DFT results

Q: What does r2SCAN meta-GGA give for monoclinic Sc<sub>4</sub>W<sub>2</sub>Sn<sub>3</sub>C<sub>3</sub> (space group C2/c)?
A: The field gradient Vzz (W) is 14.4 ×10²¹ V/m² and the field gradient's asymmetry (W) is 0.46.

Task: estimate the r2SCAN meta-GGA result for SrYNi2P2 (space group P63/mmc).
Answer: colour CIELAB (L*) 76, colour CIELAB (a*) -6, colour CIELAB (b*) 25 and colour CIELAB (C*) 26

Q: What does HSE06 hybrid DFT give for orthorhombic InAlSbAs (space group Pmm2)?
A: The computed smallest direct gap is 0.995 eV.

Task: estimate the rev-vdW-DF2 result for tetragonal MgSn<sub>5</sub>O<sub>6</sub> (space group P4mm) (at 3 GPa).
Answer: volume 16 Å³/atom